According to GGA-PBEsol, Ag4Zn2Si2Se3S5 (P1, no. 1) has a unit cell volume of 342.2 Å³, a number of formula units Z of 1 and a volume per atom of 21.39 Å³.

At the r²SCAN level, InRhSbO6 (P-31c, no. 163) shows a volume of the conventional unit cell of 211.5 Å³, a number of atoms in the cell of 18 and a volume per atom of 11.75 Å³.